a dielectric-dependent hybrid+SOC run on β-Al0.25Ga1.75O3–β-AlGaO3 heterointerface, coherently strained to (010)-oriented β-Ga2O3 (remark: this method failed a lab check: barrier for holes) finished: hole barrier from the first layer into the second = 0.052 eV
a dielectric-dependent hybrid+SOC run on CaHfO3–AgNbO3 heterointerface, coherently strained to (001)-oriented SrTiO3 finished: hole barrier from the first layer into the second = -1.24 eV, computed first layer's gap = 6.71 eV, computed second layer's gap = 2.18 eV
a dielectric-dependent hybrid+SOC run on KTa0.25Nb0.75O3–BaTiO3 heterointerface, coherently strained to (001)-oriented KNbO3 finished: hole barrier from the first layer into the second = -0.186 eV, computed first layer's gap = 3.02 eV, computed second layer's gap = 3.18 eV
a dielectric-dependent hybrid+SOC run on β-Al0.25In0.5Ga1.25O3–β-Al0.25Ga1.75O3 heterointerface, coherently strained to (010)-oriented β-Ga2O3 (remark: this method failed a lab check: barrier for holes) finished: hole barrier from the first layer into the second = 0.121 eV
HSE06+SOC run on AlAs–MgS0.5Se0.5 heterointerface, coherently strained to (110)-oriented Ge finished: hole barrier from the first layer into the second = 1.734 eV, computed first layer's gap = 1.967 eV, computed second layer's gap = 3.842 eV
a dielectric-dependent hybrid+SOC run on SrZrO3–BaTiO3 heterointerface, coherently strained to (001)-oriented NdScO3 finished: hole barrier from the first layer into the second = -0.902 eV, computed first layer's gap = 5.88 eV, computed second layer's gap = 3.15 eV
a dielectric-dependent hybrid+SOC run on β-In0.25Ga1.75O3/β-Al0.75In0.25GaO3 on β-In0.25Ga1.75O3(001) (remark: this method failed a lab check: barrier for holes) finished: hole barrier from the first layer into the second = 0.0213 eV